Compound	Space group	Functional	Result
Bi7 Pt4 Sb1	R3	MACE-MPA-0 (machine-learned potential)	unit cell volume (hexagonal axes) 944.7 Å³; number of formula units Z 3
Ge1 N2 Sn1	Ima2	PET-OMAD-S+D3(BJ) (machine-learned potential)	unit cell volume 215.3 Å³; number of formula units Z 4
rucklidgeite (PbBi2Te4)	-	r2SCAN+rVV10	unit cell volume (hexagonal axes) 727.0 Å³; number of atoms in the cell 21
K1 O2 Sc1	R-3m	PW91	unit cell volume (hexagonal axes, Z = 3) 166.6 Å³
MgCd2ZnO4	Pmm2	rev-vdW-DF2	unit cell volume 111.1 Å³; number of formula units Z 1
Mg5 S1 Te4	I-4m2	PET-OMAD-S (machine-learned potential)	unit cell volume 616.1 Å³; number of formula units Z 2
tetragonal NbRu	-	DFT (PBE)	unit cell volume 32.12 Å³; number of formula units Z 1; volume per atom 16.06 Å³
Ba4 O12 V3 Zr1	C2	r2SCAN+U	unit cell volume (40 atoms) 551.2 Å³; volume per atom 13.78 Å³
Ge1 Pt1 Si1 Ti1	P4mm	PET-OMat-S (machine-learned potential)	unit cell volume (Z = 1) 62.27 Å³
Cs2 K4 O5 Zn2	C2/m	DFT (r2SCAN)	unit cell volume (Z = 2) 546.5 Å³; volume per atom 21.02 Å³
Cu2 Ga2 Hg1 S5	Cm	DFT (PBEsol)	unit cell volume (Z = 2) 396.6 Å³
S3 Se3 Th1 Zr2	C2/m	r2SCAN+rVV10	unit cell volume 908.6 Å³; number of formula units Z 4; volume per atom 25.24 Å³